V3K3O8 (space group P-3m1, no. 164) / r2SCAN+rVV10 / K0 65 GPa
GaScZnO4 (space group R3m, no. 160) / DFT-r2SCAN / K0 185 GPa
Ni9Mn2Sb (space group P4/mmm, no. 123) / DFT-r2SCAN / K0 184 GPa
AlGaAg2O4 (space group P-3m1, no. 164) / DFT-r2SCAN / K0 167 GPa